Calculated properties

1. monoclinic Ga<sub>5</sub>NPAs<sub>3</sub> in Cm, No. 8, (010) surface, 7.6 Å film: HSEsol surface ionization energy 5.67 eV